First-principles data

Task: estimate the r2SCAN result for HfZr2C2 [C2/c].
Answer: magnetic moment per atom 0.00 Bohr magnetons per atom

Q: What does r²SCAN+U give for triclinic Rb2Co[B6O7(OH)6]2·4H2O [P-1, triclinic]?
A: The volume per atom is 9.4 A^3/atom.

Q: What does r2SCAN give for the (001) facet of orthorhombic CoCu2YBa2O7 [Pmmm, orthorhombic] (top layer Ba, then O)?
A: The WF is 0.98 eV.

Task: estimate the r²SCAN+rVV10 shifted to the HSE06 gap result for WCl6 [R-3].
Answer: calculated absorption edge offset above E_g 0.00 eV, lowest photon energy with direct absorption coefficient α_dir ≥ 10 μm⁻¹ 2.76 eV, direct absorption coefficient at 589 nm 0.00 per μm and ideal solar conversion efficiency of a 0.5 micron thick PV cell without phonon-assisted absorption 10.6 %

Q: What does r²SCAN + spin-orbit coupling give for holes in SrLaAuS3 [Cmcm]?
A: The Seebeck coefficient (1e+18 cm⁻³ doping, 900 K) is 756 uV/K, the Seebeck coefficient (1e+19 cm⁻³ doping, 900 K) is 558 uV/K, the Seebeck coefficient (1e+20 cm⁻³ doping, 900 K) is 362 uV/K and the Seebeck coefficient (1e+21 cm⁻³ doping, 900 K) is 184 uV/K.

Task: estimate the r2SCAN result for rhombohedral MoVSc2C4 [R-3m, rhombohedral].
Answer: crystallographic density D_x 5.45 g/cc, atomisation energy per atom 6.64 eV atom⁻¹ and electronic DOS g(E_F) 0.283 per eV per atom

Task: estimate the r²SCAN+rVV10 result for Fm-3m PbS(111) on P63/m Sr3GaN3(0001).
Answer: W_sep 0.857 J/m^2, shortest film–substrate distance 2.23 angstrom and interfacial dipole energy 0.312 eV

Q: What does r2SCAN give for monoclinic LiRbF3 [P21/c, monoclinic]?
A: The E_above_hull is 68 meV per atom, the atomisation energy per atom is 3.42 eV atom⁻¹ and the crystallographic density D_x is 3.30 g/cc.

Q: What does r2SCAN give for monoclinic LaCl2F [C2/c, monoclinic]?
A: The electron effective mass at 3° from the a axis is 16 m0 and the m_e*[010] is 29 m0.

Q: What does PBEsol give for La2Ni2Zn [C2/m]?
A: The Debye temperature from elastic constants is 212.6 K.

Q: What does PBEsol give for Zn2Si2PAs3 [C2] (+2% biaxial strain in the (001) plane)?
A: The E_strained − E_unstrained is 7.512 meV per atom and the average in-plane stress (tensile positive) is 2.857 GPa.

Task: estimate the PBEsol result for monoclinic GaIn2Ag3S6 [C2/m, monoclinic] (remark: doubtful: it relaxed to a cell whose proportions differ from the given one's by over 8%).
Answer: volume per atom 22.3 A^3/atom

Task: estimate the r2SCAN result for orthorhombic Cu8Y6P8O3 [C222, orthorhombic].
Answer: mean Bader basin volume V_Bader of Y 14.5 Å^3, mean Bader basin volume V_Bader of Cu 12.2 Å^3, mean Bader basin volume V_Bader of P 20.3 Å^3 and mean Bader basin volume V_Bader of O 13.1 Å^3

Q: What does HSE06 give for triclinic C11H9ClN2O4 [P-1, triclinic]?
A: The calculated minimum direct energy gap is 2.21 eV and the calculated SOC-corrected band gap is 2.16 eV.

Q: What does r2SCAN give for cation-ordered rock-salt trilithium niobate?
A: The median energy of optical transitions is 8.944 eV.

Q: What does r²SCAN+rVV10 with HSE06 band edges give for AgGaS2(103) [I-42d] deposited on AgGaSe2(103) [I-42d] (remark: not checked against measurements)?
A: The ΔE_v (AgGaS2 relative to AgGaSe2) is -0.46 eV and the ΔE_c (AgGaS2 relative to AgGaSe2) is 0.43 eV.

Q: What does r²SCAN+rVV10 give for MgCdBe2S4 [Pc]?
A: The E_form is -1.20 eV atom⁻¹.

Task: estimate the r2SCAN result for tetragonal Zn3AgLa2Ge4 [P-4m2, tetragonal].
Answer: reflectance (λ = 450 nm) 58 %, reflectance (λ = 550 nm) 56 %, reflectance (λ = 633 nm) 57 % and reflectance (λ = 650 nm) 57 %

Q: What does r2SCAN give for Y2SiO4Se [Pbcm]?
A: The 4p orbital population per Se atom (occupied states) is 4.8 and the Se 4p-band center vs. VBM (occupied states) is -1.80 eV.

Q: What does r2SCAN give for As as a dilute alloying solute in cubic NiSi2 (nickel disilicide) [Fm-3m, cubic] (remark: it replaces Si)?
A: The enthalpy of solution at saturation is 0.96 eV and the relaxation volume ΔV_rel is 6.1 Å³ per solute atom.

Task: estimate the r2SCAN result for TiTaC2 [P4/mmm].
Answer: real part of the relative permittivity at 633 nm 3.3 and absorptive part ε_2 of the complex permittivity for 633 nm light 7.8

Q: What does r2SCAN give for trigonal IrBa2Si [P-3m1, trigonal]?
A: The interband contribution to ε_2 at 0.5 eV is 4.1, the interband contribution to ε_2 at 0.75 eV is 0.92, the interband contribution to ε_2 at 1 eV is 2.8, the interband contribution to ε_2 at 1.25 eV is 13, the interband contribution to ε_2 at 1.5 eV is 14 and the interband contribution to ε_2 at 2 eV is 13.

Q: What does r²SCAN + spin-orbit coupling give for hole-type charge carriers in hexagonal LaInO3 (lanthanum indium oxide) [P63/mmc, hexagonal]?
A: The Seebeck coefficient (1e+18 cm⁻³ doping, 900 K) is 904 uV/K, the Seebeck coefficient (1e+19 cm⁻³ doping, 900 K) is 706 uV/K, the Seebeck coefficient (1e+20 cm⁻³ doping, 900 K) is 507 uV/K and the Seebeck coefficient (1e+21 cm⁻³ doping, 900 K) is 308 uV/K.

Task: estimate the r2SCAN result for hexagonal SnCoZr [P-62m, hexagonal].
Answer: magnetic moment per atom 0.00 Bohr magnetons per atom

Task: estimate the BLYP result for tetragonal spinel LiZnNbO4 [P4322].
Answer: cell parameter a 6.196 angstrom and length of lattice vector c 8.555 angstrom
In the lab, LiZnNbO4 (P4322) shows a = 6.079, c = 8.401 Å (spinel-type, tetragonal, powder).

Q: What does r²SCAN + spin-orbit coupling give for hole-type charge carriers in hexagonal MoSeS (molybdenum sulfoselenide) [P-6m2, hexagonal] (remark: The undoped crystal's own electrons and holes change the coefficient by 10 μV/K or more up to 10¹⁸ per cm³ at 600 K and up to 10¹⁹ at 900 K, and the second set's often at heavier doping and lower temperature too. Those values hang on the gap, and on giving electrons and holes the same relaxation time. r2SCAN usually makes a gap too narrow. HSE06 gives these bands a gap of 0.97 eV)?
A: The Seebeck coefficient (1e+18 cm⁻³ doping, 600 K) is 529 uV/K, the Seebeck coefficient (1e+19 cm⁻³ doping, 600 K) is 406 uV/K, the Seebeck coefficient (1e+20 cm⁻³ doping, 600 K) is 224 uV/K and the Seebeck coefficient (1e+21 cm⁻³ doping, 600 K) is 84 uV/K.

Task: estimate the r2SCAN result for Ca3Ga2P4 [Pnnm].
Answer: isochoric specific heat capacity (298 K) 0.533 J/(g K)

Task: estimate the HSE06 result for RbTe2O6 [P63mc].
Answer: calculated minimum direct energy gap 3.39 eV

Q: What does r2SCAN give for low-temperature Sn2Co3?
A: The volume magnetization μ_0M is 0.64 T and the spin polarization P at the Fermi energy is -52 %.

Task: estimate the HSE06 result for orthorhombic VSe2 (vanadium(IV) selenide) [Pnnm, orthorhombic].
Answer: calculated VBM–CBM gap 1.62 eV

Q: What does PBEsol+DMFT give for the (110) facet of orthorhombic Mn2CrC [Cmcm, orthorhombic] (7.6 Å thick)?
A: The highest long-lived on-site d-electron moment in the paramagnetic (PM) phase is 3.507 μB and the maximum short-time (τ = 0) d-shell moment is 3.677 μB.

Q: What does r²SCAN and r²SCAN+rVV10 give for tetragonal Sr4SbPO [I4mm, tetragonal] (remark: signs depend on the cell's orientation)?
A: The r13^el is 0.37 pm/V, the r33^el is -0.54 pm/V and the r51^el is 0.38 pm/V.